Computed values

We ran PBEsol+DMFT on WRuCoPt (Pmmm) and found that its long-time d-shell moment in the paramagnet (maximum over sites) is 0.399 μ_B, its maximum instantaneous local moment of a d shell is 1.519 μ_B and its m*/m_band is 1.445.